Task: estimate the r²SCAN result for La2HAsO (I-4m2).
Answer: hole mass (in the ab plane) 0.53 m_e and hole mass (along c) 7.6 m_e

Experimentally, SSn (orthorhombic, Pnma) has a hole mass of 0.95 m_e (density-of-states) and a hole mass of 0.2 m_e (single crystal, in the basal plane, infrared free-carrier reflection).
Task: estimate the r2SCAN+rVV10 result for beta-SSn (Cmcm, orthorhombic).
Answer: hole mass (along c) 0.061 m_e, hole mass (along a) 0.17 m_e and hole mass (along b) 0.63 m_e

Q: What does r2SCAN+rVV10 give for NaNpSe2 (R-3m)?
A: The hole mass (in the ab plane) is 0.88 m_e and the hole mass (along c) is 2.0 m_e.

Q: What does r2SCAN+rVV10 give for K₃Po₂Se₂Ta (Fmm2, orthorhombic)?
A: The hole mass (along b) is 0.43 m_e, the hole mass (along c) is 0.63 m_e and the hole mass (along a) is 3.2 m_e.

Q: What does r²SCAN give for AgO₃V (R3̄, rhombohedral)?
A: The hole mass (in the ab plane) is 2.1 m_e and the hole mass (along c) is 3.1 m_e.

Task: estimate the r2SCAN+rVV10 result for BaHK₂Sb (P4/mmm, tetragonal).
Answer: hole mass (in the ab plane) 0.25 m_e and hole mass (along c) 3.9 m_e

Task: estimate the r2SCAN+U result for Sr4CrRuO8 (Cmmm).
Answer: hole mass (along a) 1.7 m_e, hole mass (along c) 2.3 m_e and hole mass (along b) 5.6 m_e

Task: estimate the r2SCAN+rVV10 result for Cl₂F₃Os (P1̄, triclinic).
Answer: hole mass (at 5° from c) 5.6 m_e, hole mass (at 15° from the normal to the bc plane) 13 m_e and hole mass (at 14° from the normal to the ac plane) 33 m_e

Q: What does r²SCAN give for HfLi₈O₆ (R3̄, rhombohedral)?
A: The hole mass (in the ab plane) is 3.9 m_e and the hole mass (along c) is 1.6 m_e.

Q: What does r2SCAN+rVV10 give for GdMnRbS₃ (Cmcm, orthorhombic)?
A: The hole mass (along b) is 3.0 m_e, the hole mass (along a) is 3.9 m_e and the hole mass (along c) is 4.8 m_e.

Q: What does r2SCAN+rVV10 give for C₁₆H₁₁BrO (Pc, monoclinic)?
A: The hole mass (along b) is 1.0 m_e and the hole mass (along a) is 8.7 m_e.

Task: estimate the r2SCAN+rVV10 result for Ga₂S₃ (Cm, monoclinic).
Answer: hole mass (along b) 0.44 m_e and hole mass (at 27° from the normal to the ab plane) 6.0 m_e

Task: estimate the r2SCAN+U result for Ca₇Mn₅O₂₄SrTi₃ (Cm, monoclinic).
Answer: hole mass (along b) 1.1 m_e and hole mass (along a) 1.3 m_e

Q: What does r2SCAN+rVV10 give for C₁₀H₈F₃NO (P1̄, triclinic)?
A: The hole mass (at 10° from b) is 6.3 m_e and the hole mass (at 15° from the normal to the bc plane) is 9.7 m_e.

Task: estimate the r2SCAN+rVV10 result for C₁₈H₁₄BrNO₂S (P1̄, triclinic).
Answer: hole mass (at 19° from [110]) 12 m_e and hole mass (at 22° from [1−10]) 46 m_e

Task: estimate the r2SCAN+rVV10 result for C₁₀H₁₇N₃PbS₂ (P1̄, triclinic).
Answer: hole mass (at 20° from c) 0.45 m_e, hole mass (at 20° from the normal to the ac plane) 1.7 m_e and hole mass (at 4° from a) 7.6 m_e

Q: What does r²SCAN give for N₅NbSr₅ (Pbcm, orthorhombic)?
A: The hole mass (along c) is 2.0 m_e and the hole mass (along b) is 31 m_e.

Task: estimate the r²SCAN result for O₁₂S₃Y₂ (R3̄c, rhombohedral).
Answer: hole mass (in the ab plane) 9.8 m_e and hole mass (along c) 8.4 m_e

Q: What does r2SCAN+rVV10 give for Cl₆CsNa₂Tl₃ (C2/m, monoclinic)?
A: The hole mass (along c) is 1.5 m_e, the hole mass (along b) is 1.7 m_e and the hole mass (normal to the bc plane) is 22 m_e.

Q: What does r2SCAN+rVV10 give for Br₃CsTl (R3̄, rhombohedral)?
A: The hole mass (in the ab plane) is 0.62 m_e and the hole mass (along c) is 0.77 m_e.

Task: estimate the r2SCAN+rVV10 result for ordered Rb₁.₅Na₀.₅CeTe₃ (C2/m, monoclinic).
Answer: hole mass (at 3° from the normal to the ab plane) 10 m_e and hole mass (across that direction) 1.9 m_e

Q: What does r2SCAN+U+rVV10 give for SrMnSnBr6 (P-31c)?
A: The hole mass (in the ab plane) is 1.6 m_e and the hole mass (along c) is 1.4 m_e.

Task: estimate the r2SCAN+rVV10 result for Er₂Na₃TbTe₆ (C2/m, monoclinic).
Answer: hole mass (along b) 0.36 m_e, hole mass (along a) 0.36 m_e and hole mass (normal to the ab plane) 2.4 m_e

Task: estimate the r²SCAN result for F₄PbRbTl (I4mm, tetragonal).
Answer: hole mass (in the ab plane) 1.8 m_e